Computed values

At the HSE06 level, CsGaOCl2 in Pbcm shows a formation energy of -1.8 eV per atom.

At the r²SCAN level, NbVMnNi9 in R3m shows a volume of 11 Å³ per atom.

At the r²SCAN level, Ir2HfGa in P4/mmm shows a states at the Fermi level of 0.33 per eV per atom.

At the r2SCAN+U+rVV10 level, CsCoCrCl6 in C2 shows an electron density of states mass of 13 m_e, an effective density of conduction states at 300 K of 1.2e+21 per cm³, a distance to the next conduction band of its spin of 0.00 eV, a distance to the conduction bottom of the other spin of 1.22 eV, a hole mass of 9.4 m_e and a hole density of states mass of 8.5 m_e.

According to PET-MAD-S 1.6+D3(BJ) (machine-learned potential), Se2Br in C2/m has a lowest optical phonon at the zone centre (negative if imaginary) of 36.04 cm⁻¹.

According to r2SCAN+rVV10, C15H11CuN11 in P-1 has a field gradient Vzz (Cu) of -12.9 ×10²¹ V/m², a field gradient's asymmetry (Cu) of 0.74, a quadrupole coupling size (Cu) of 68.9 MHz and a highest NQR line (Cu) of 37.5 MHz.

According to r²SCAN, Ta3MoS6 in P6_322 has a calculated band gap with spin-orbit coupling of 0.00 eV.

At the HSE06 level, Pr replacing K (PrK) in KBOF2 in P2_1/c (site 4e at 0.35 0.72 0.85) (remark: further charges may be stable; 4f levels left out) shows a transition level above valence band (+2/+1) of 5.34 eV, a transition level below conduction band (+2/+1) of 2.77 eV, a transition level above valence band (+1/0) of 7.03 eV and a transition level below conduction band (+1/0) of 1.08 eV.